rhombohedral TbH2Br (R-3m, #166) by r²SCAN+rVV10 and r²SCAN => frequency of the strongest IR mode 671 cm⁻¹, intensity of the strongest IR band 4661 km/mol, combined IR intensity of all vibrational modes 7621 km/mol, highest infrared-active longitudinal optical mode frequency 1341 cm⁻¹
monoclinic LuBiO4 (C2/c, #15) by r2SCAN => frequency of the strongest IR mode 371 cm⁻¹, intensity of the strongest IR band 730 km/mol, combined IR intensity of all vibrational modes 4344 km/mol, highest infrared-active longitudinal optical mode frequency 639 cm⁻¹
MnTiS3 (R-3) by r²SCAN and HSE06 => frequency of the strongest IR mode 244 cm⁻¹, intensity of the strongest IR band 2550 km/mol, combined IR intensity of all vibrational modes 6629 km/mol, highest infrared-active longitudinal optical mode frequency 403 cm⁻¹
orthorhombic Sr2ZnAsP (Cmc2_1, #36) by r²SCAN+rVV10 and r²SCAN => frequency of the strongest IR mode 234 cm⁻¹, intensity of the strongest IR band 361 km/mol, combined IR intensity of all vibrational modes 1846 km/mol, highest infrared-active longitudinal optical mode frequency 278 cm⁻¹
monoclinic LiCrP2O7 (P2_1, #4) by r²SCAN+U and HSE06 => frequency of the strongest IR mode 1104 cm⁻¹, intensity of the strongest IR band 1716 km/mol, combined IR intensity of all vibrational modes 9369 km/mol, highest infrared-active longitudinal optical mode frequency 1262 cm⁻¹
monoclinic ZnNiF5 (C2/c, #15) by r²SCAN+U and HSE06 => frequency of the strongest IR mode 630 cm⁻¹, intensity of the strongest IR band 581 km/mol, combined IR intensity of all vibrational modes 1797 km/mol, highest infrared-active longitudinal optical mode frequency 720 cm⁻¹
orthorhombic SrYAgTe2Se (Cmcm, #63) by r²SCAN+rVV10 and r²SCAN => frequency of the strongest IR mode 128 cm⁻¹, intensity of the strongest IR band 335 km/mol, combined IR intensity of all vibrational modes 1286 km/mol, highest infrared-active longitudinal optical mode frequency 197 cm⁻¹
trigonal LaCoIrO6 (P312, #149) by r²SCAN+U and HSE06 => frequency of the strongest IR mode 492 cm⁻¹, intensity of the strongest IR band 2748 km/mol, combined IR intensity of all vibrational modes 8685 km/mol, highest infrared-active longitudinal optical mode frequency 708 cm⁻¹
hexagonal KZn(CO3)F (P-6c2, #188) by r2SCAN => frequency of the strongest IR mode 1451 cm⁻¹, intensity of the strongest IR band 2744 km/mol, combined IR intensity of all vibrational modes 3725 km/mol, highest infrared-active longitudinal optical mode frequency 1553 cm⁻¹
InOF (Fddd) by r2SCAN => frequency of the strongest IR mode 374 cm⁻¹, intensity of the strongest IR band 418 km/mol, combined IR intensity of all vibrational modes 1362 km/mol, highest infrared-active longitudinal optical mode frequency 594 cm⁻¹
ZrCoBi (F-43m) by r2SCAN => frequency of the strongest IR mode 218 cm⁻¹, intensity of the strongest IR band 1544 km/mol, combined IR intensity of all vibrational modes 1577 km/mol, highest infrared-active longitudinal optical mode frequency 267 cm⁻¹
YAlO3 (Pmc21) by r2SCAN => frequency of the strongest IR mode 391 cm⁻¹, intensity of the strongest IR band 730 km/mol, combined IR intensity of all vibrational modes 4057 km/mol, highest infrared-active longitudinal optical mode frequency 890 cm⁻¹
SnTaV3O12 (R3c) by r2SCAN => frequency of the strongest IR mode 695 cm⁻¹, intensity of the strongest IR band 6523 km/mol, combined IR intensity of all vibrational modes 28646 km/mol, highest infrared-active longitudinal optical mode frequency 1054 cm⁻¹
Sr5OS4 (I4) by r²SCAN+rVV10 and r²SCAN => frequency of the strongest IR mode 189 cm⁻¹, intensity of the strongest IR band 936 km/mol, combined IR intensity of all vibrational modes 4038 km/mol, highest infrared-active longitudinal optical mode frequency 335 cm⁻¹
triclinic BaAg(SeO4)2 (P-1, #2) by r²SCAN and HSE06 => frequency of the strongest IR mode 781 cm⁻¹, intensity of the strongest IR band 1614 km/mol, combined IR intensity of all vibrational modes 5879 km/mol, highest infrared-active longitudinal optical mode frequency 925 cm⁻¹
cubic CdO2 (Pa-3) by r2SCAN => frequency of the strongest IR mode 223 cm⁻¹, intensity of the strongest IR band 361 km/mol, combined IR intensity of all vibrational modes 692 km/mol, highest infrared-active longitudinal optical mode frequency 402 cm⁻¹